{"compound": "VO[BO2F(OH)]", "space_group": "P-1", "method": "r2SCAN+U+rVV10", "volume of the conventional unit cell (Z = 4) [Å³]": 358.1, "volume per atom [Å³]": 11.19}
{"compound": "GeSn2", "space_group": "I-4m2", "method": "DFT (LDA)", "volume of the conventional unit cell (12 atoms) [Å³]": 349.6, "volume per atom [Å³]": 29.14}
{"compound": "Sb (antimony)", "space_group": "P4/mmm", "method": "DFT (PBEsol)", "volume of the conventional unit cell [Å³]": 28.68, "number of atoms in the cell": 1, "volume per atom [Å³]": 28.68}
{"compound": "Nb5W2Re2Sn", "space_group": "R-3m", "method": "DFT (r2SCAN)", "volume of the conventional unit cell (hexagonal axes, Z = 3) [Å³]": 513.0}